Computed values

Within r2SCAN+rVV10 with HSE06 band edges, the ZrSiO4(100) [I41/amd]/CdS(10-10) [P63mc] interface is found to have a valence band offset ΔE_v (positive if lower in CdS) of -3.18 eV and a conduction band offset ΔE_c (positive if lower in CdS) of 1.12 eV.

the SrGd2O4(001) [Pnma]/Ag2O3(010) [Fdd2] interface was studied in r2SCAN+rVV10 with HSE06 band edges (remark: 4f levels left out), where its valence band offset ΔE_v (positive if lower in Ag2O3) equals -0.03 eV and its conduction band offset ΔE_c (positive if lower in Ag2O3) equals 3.36 eV.

Within r2SCAN+rVV10 with HSE06 band edges, the CdS(10-10) [P63mc]/AlInN2(110) [Pmc21] [wurtzite (10-10)] interface is found to have a valence band offset ΔE_v (positive if lower in AlInN2) of 0.468 eV and a conduction band offset ΔE_c (positive if lower in AlInN2) of 0.144 eV.

Within r2SCAN+rVV10 with HSE06 band edges, the ZnGa2Se4(100) [I-4]/LaN(100) [Fm-3m] interface is found to have a valence band offset ΔE_v (positive if lower in LaN) of -1.00 eV and a conduction band offset ΔE_c (positive if lower in LaN) of 0.786 eV.

R-3m CdCl2(0001) on R-3m Al4C3(0001) was studied in r2SCAN+rVV10 with HSE06 band edges, where its valence band offset ΔE_v (positive if lower in Al4C3) equals -4.14 eV and its conduction band offset ΔE_c (positive if lower in Al4C3) equals -1.42 eV.

the YN(100) [Fm-3m]/RbLaO2(10-14) [R-3m] interface was studied in r2SCAN+rVV10 with HSE06 band edges, where its valence band offset ΔE_v (positive if lower in RbLaO2) equals 2.28 eV and its conduction band offset ΔE_c (positive if lower in RbLaO2) equals -1.40 eV.

the InSb(100) [F-43m]/La2O3(0001) [P-3m1] interface was studied in r2SCAN+rVV10 with HSE06 band edges, where its valence band offset ΔE_v (positive if lower in La2O3) equals 2.78 eV.

the BeO2H2(101) [P212121]/FeBO3(0001) [R-3c] interface was studied in r2SCAN+rVV10 with HSE06 band edges, where its valence band offset ΔE_v (positive if lower in FeBO3) equals 0.47 eV and its conduction band offset ΔE_c (positive if lower in FeBO3) equals 4.34 eV.

Within r2SCAN+rVV10 with HSE06 band edges, the KErTe2(0001) [R-3m]/CdSe(0001)A [P63mc] interface (remark: 4f levels left out) is found to have a valence band offset ΔE_v (positive if lower in CdSe) of 0.965 eV and a conduction band offset ΔE_c (positive if lower in CdSe) of 1.15 eV.

Within r2SCAN+rVV10 with HSE06 band edges, the V2MoO8(010) [Cmm2]/SnS2(0001) [P-3m1] interface is found to have a valence band offset ΔE_v (positive if lower in SnS2) of -0.692 eV and a conduction band offset ΔE_c (positive if lower in SnS2) of -1.03 eV.

the KN3(112) [I4/mcm]/GeS(100) [Pnma] interface was studied in r2SCAN+rVV10 with HSE06 band edges, where its valence band offset ΔE_v (positive if lower in GeS) equals -0.97 eV and its conduction band offset ΔE_c (positive if lower in GeS) equals 2.86 eV.

Within r2SCAN+rVV10 with dielectric-dependent hybrid r2SCAN band edges, the MgSiAs2(101) [I-42d]/AgInS2(101) [I-42d] interface, coincidence cell 2 (remark: this method missed its lab check) is found to have a valence band offset ΔE_v (positive if lower in AgInS2) of 0.04 eV and a conduction band offset ΔE_c (positive if lower in AgInS2) of 0.26 eV.

Within r2SCAN+rVV10 with HSE06 band edges, C2/m Sc2Si2O7(010) on R-3m RbLuO2(0001) is found to have a valence band offset ΔE_v (positive if lower in RbLuO2) of -0.96 eV and a conduction band offset ΔE_c (positive if lower in RbLuO2) of 0.25 eV.

the CdSe(110) [F-43m]/CaO(100) [Fm-3m] interface was studied in r2SCAN+rVV10 with HSE06 band edges, where its valence band offset ΔE_v (positive if lower in CaO) equals 0.61 eV and its conduction band offset ΔE_c (positive if lower in CaO) equals -3.31 eV.

the AlAs(111)A [F-43m]/GaAs(111)B [F-43m] interface, coincidence cell 3 was studied in r2SCAN+rVV10 with HSE06 band edges, where its valence band offset ΔE_v (positive if lower in GaAs) equals -0.648 eV and its conduction band offset ΔE_c (positive if lower in GaAs) equals 0.0263 eV. Experiment gives the interface of GaAs with AlAs a valence band offset of 0.45 eV (GaAs's edge is the higher) and a conduction band offset of 0.29 eV (AlAs's edge is the higher, 300 K).

Within r2SCAN+rVV10 with HSE06 band edges, the CaGe2O5(100) [P-1]/Al2O3(01-12) [R-3c] interface is found to have a valence band offset ΔE_v (positive if lower in Al2O3) of -0.746 eV and a conduction band offset ΔE_c (positive if lower in Al2O3) of -4.27 eV.

Within r2SCAN+rVV10 with HSE06 band edges, the AlSb(110) [F-43m]/CdSnAs2(110) [I-42d] interface, coincidence cell 4 (remark: this method missed its lab check) is found to have a valence band offset ΔE_v (positive if lower in CdSnAs2) of 0.12 eV and a conduction band offset ΔE_c (positive if lower in CdSnAs2) of 1.48 eV.

Within r2SCAN+rVV10 with HSE06 band edges, P63mc AlN(10-10) on R-3m RbTbS2(10-11) (remark: 4f levels left out) is found to have a valence band offset ΔE_v (positive if lower in RbTbS2) of -0.797 eV and a conduction band offset ΔE_c (positive if lower in RbTbS2) of 1.72 eV.

the MoO3(100) [Pnma]/LaAlO3(110) [Pm-3m] interface was studied in r2SCAN+rVV10 with HSE06 band edges, where its valence band offset ΔE_v (positive if lower in LaAlO3) equals -1.74 eV and its conduction band offset ΔE_c (positive if lower in LaAlO3) equals -3.41 eV.

the ThO2(110) [Fm-3m]/AlAs(110) [F-43m] interface was studied in r2SCAN+rVV10 with HSE06 band edges, where its valence band offset ΔE_v (positive if lower in AlAs) equals -3.29 eV and its conduction band offset ΔE_c (positive if lower in AlAs) equals 0.760 eV.

Within r2SCAN+rVV10 with dielectric-dependent hybrid r2SCAN band edges, the AgInS2(101) [I-42d]/CdSnP2(101) [I-42d] interface, coincidence cell 2 (remark: this method missed its lab check) is found to have a valence band offset ΔE_v (positive if lower in CdSnP2) of -0.65 eV and a conduction band offset ΔE_c (positive if lower in CdSnP2) of -0.18 eV.

the GaAs(110) [F-43m]/AlGaAs2(100) [P-4m2] [zincblende (110)] interface was studied in r2SCAN+rVV10 (remark: not checked against measurements), where its valence band offset ΔE_v (positive if lower in AlGaAs2) equals 0.26 eV and its conduction band offset ΔE_c (positive if lower in AlGaAs2) equals -0.19 eV. Experimentally, the interface of GaAs with Al0.5Ga0.5As has a valence band offset of 0.21 eV (in size, optical).

the CuBr(110) [F-43m]/AlGaAs2(100) [P-4m2] [zincblende (110)] interface, coincidence cell 3 was studied in r2SCAN+rVV10 with HSE06 band edges (remark: this method missed its lab check), where its valence band offset ΔE_v (positive if lower in AlGaAs2) equals -0.63 eV and its conduction band offset ΔE_c (positive if lower in AlGaAs2) equals -0.19 eV.

P-3m1 HfS2(0001) on P-3m1 Hf2N2S(0001) was studied in r2SCAN+rVV10 with HSE06 band edges, where its valence band offset ΔE_v (positive if lower in Hf2N2S) equals -1.16 eV and its conduction band offset ΔE_c (positive if lower in Hf2N2S) equals -1.06 eV.

Within r2SCAN+rVV10 with HSE06 band edges, the MgAl2Se4(0001) [R-3m]/SrY2O4(001) [Pnma] interface is found to have a valence band offset ΔE_v (positive if lower in SrY2O4) of 0.92 eV and a conduction band offset ΔE_c (positive if lower in SrY2O4) of -2.42 eV.

Within r2SCAN+rVV10 with HSE06 band edges, the GaS(0001) [P63/mmc]/Al2O3(0001) [R-3c] interface is found to have a valence band offset ΔE_v (positive if lower in Al2O3) of 1.01 eV and a conduction band offset ΔE_c (positive if lower in Al2O3) of -4.91 eV.

P-3m1 La2O2Se(01-11) on I4/mmm Ba2SnO4(001) was studied in r2SCAN+rVV10 with HSE06 band edges, where its valence band offset ΔE_v (positive if lower in Ba2SnO4) equals 1.24 eV and its conduction band offset ΔE_c (positive if lower in Ba2SnO4) equals 0.08 eV.

Within r2SCAN+rVV10 with HSE06 band edges, the ZnSe(110) [F-43m]/Li2S(110) [Fm-3m] interface, coincidence cell 2 is found to have a valence band offset ΔE_v (positive if lower in Li2S) of 0.925 eV and a conduction band offset ΔE_c (positive if lower in Li2S) of -1.06 eV.

the BaSi2O5(100) [Pnma]/La2O2Te(101) [I4/mmm] interface was studied in r2SCAN+rVV10 with HSE06 band edges, where its valence band offset ΔE_v (positive if lower in La2O2Te) equals -3.88 eV and its conduction band offset ΔE_c (positive if lower in La2O2Te) equals 0.19 eV.

the WO3(001) [P4/nmm]/LaAlO3(100) [Pm-3m] interface was studied in r2SCAN+rVV10 with HSE06 band edges, where its valence band offset ΔE_v (positive if lower in LaAlO3) equals -0.596 eV and its conduction band offset ΔE_c (positive if lower in LaAlO3) equals -3.80 eV.

the ZnGeAs2(110) [I-42d]/CdSiAs2(110) [I-42d] interface was studied in r2SCAN+rVV10 with dielectric-dependent hybrid r2SCAN band edges (remark: not checked against measurements), where its valence band offset ΔE_v (positive if lower in CdSiAs2) equals 0.33 eV and its conduction band offset ΔE_c (positive if lower in CdSiAs2) equals -0.23 eV.

Within r2SCAN+rVV10 with HSE06 band edges, the BaMg2P2(0001) [P-3m1]/Ba3Nb2O8(0001) [R-3m] interface is found to have a valence band offset ΔE_v (positive if lower in Ba3Nb2O8) of 3.83 eV and a conduction band offset ΔE_c (positive if lower in Ba3Nb2O8) of -0.60 eV.